crystal	symmetry	method	mean atomic volume [Å3/atom]
AlVO4	P2_1/c	r²SCAN	17
YSnP2	R-3m	r²SCAN	23